Simulation summary

[LDA] pyrite-type PbO2 (Pa-3, #205): unit cell volume = 156.0 Å³, number of atoms in the cell = 12
[r²SCAN] Ti13Sn8N7 (R-3m, #166): unit cell volume (hexagonal axes, Z = 3) = 1249 Å³